| formula | space group | theory | remark | result |
|---|---|---|---|---|
| CuCo | P-3m1 | DFT (PBEsol) | the magnetic order is undecided | magnetic moment 0.00 μB/formula unit |
| Ni2PtFe6 | P-3m1 | HISS | doubtful: it relaxed to a cell whose proportions differ from the given one's by over 8%; another spin order may be lower | magnetic moment 20.72 μB/formula unit |
| D022 Pt3V | - | DFT-LDA | - | total spin moment per formula unit 0.29 μB |
| Bi2HgPt | P4/mmm | r2SCAN+rVV10 | - | total magnetic moment 0.00 μB/formula unit |
| NbAlPtO6 | P21212 | r2SCAN meta-GGA | - | total spin moment 0.00 μB per formula unit |
| Ga12FeSc4 | Im-3m | r2SCAN meta-GGA | - | net magnetic moment 1.69 μB per formula unit |
| ScBr3 | R-3 | r2SCAN+rVV10 | - | magnetic moment 0.00 μB per formula unit |
| rhombohedral Bi2Te3 | R-3m | r2SCAN+rVV10 | - | magnetic moment per formula unit 0.00 μB |
| alpha-ThSi2-type LaSi2 | - | vdW-DF-cx | - | magnetic moment per formula unit 0.00 μB |
| PdHg7Ag16Ge8O32 | P1 | r2SCAN meta-GGA | - | total magnetic moment 0.00 μB per formula unit |
| AlRu4Ge5 | Amm2 | DFT-LDA | - | net magnetic moment 0.00 μB/formula unit |
| Hf3O3N2 | Cmcm | HSE06+D3 | - | magnetic moment 0.00 μB/formula unit |